Simulation summary

Within r2SCAN meta-GGA, a-Si0.53B0.36Zr0.11Ox (remark: a learned potential made the glass) is found to have a static dielectric constant of 4.781.

a-Ge–Se–S (9 at.% Ge, 83 at.% Se and 8 at.% S) was studied in r2SCAN meta-GGA (remark: a learned potential made the glass), where its static dielectric constant equals 7.217.

Within r2SCAN meta-GGA, a-Si0.6P0.24B0.16Ox (remark: a learned potential made the glass) is found to have a static dielectric constant of 4.129.

Within r2SCAN meta-GGA, a-La0.59Lu0.31Hf0.1Ox (remark: a learned potential made the glass) is found to have a static dielectric constant of 22.316.

a-Si0.52B0.28Ge0.1Mg0.1Ox was studied in r2SCAN meta-GGA (remark: a learned potential made the glass), where its static dielectric constant equals 4.22.

Within r2SCAN meta-GGA, amorphous In79Sn11Al10 oxide (remark: a learned potential made the glass) is found to have a static dielectric constant of 15.192.

a-Zr0.61Si0.2Ta0.19Ox was studied in r2SCAN meta-GGA (remark: a learned potential made the glass), where its static dielectric constant equals 15.483.

Within r2SCAN meta-GGA, amorphous Si69Al31 oxynitride with 37% N (remark: a learned potential made the glass) is found to have a static dielectric constant of 6.957.

a-Al0.72Ge0.28Ox was studied in r2SCAN meta-GGA (remark: a learned potential made the glass), where its static dielectric constant equals 8.793.

Within r2SCAN meta-GGA, amorphous Al54P24Si22 oxide (remark: a learned potential made the glass) is found to have a static dielectric constant of 5.174.

amorphous As29Ge15Se56 was studied in r2SCAN meta-GGA (remark: a learned potential made the glass), where its static dielectric constant equals 9.759.

amorphous Sn65In20W15 oxide was studied in r2SCAN meta-GGA (remark: a learned potential made the glass), where its static dielectric constant equals 14.319.

Within r2SCAN meta-GGA, a-Hf0.38Al0.36Zr0.26Ox (remark: a learned potential made the glass) is found to have a static dielectric constant of 17.180.

Within r2SCAN meta-GGA, amorphous Si64P23Al13 oxide (remark: a learned potential made the glass) is found to have a static dielectric constant of 4.346.

Within r2SCAN meta-GGA, amorphous zinc tin indium oxide (Zn0.61Sn0.21In0.18O1.3) (remark: a learned potential made the glass) is found to have a static dielectric constant of 14.544.

Within r2SCAN meta-GGA, a-In–As–Sb–Te (13 at.% In, 39 at.% As, 17 at.% Sb and 31 at.% Te) (remark: a learned potential made the glass) is found to have a static dielectric constant of 28.8.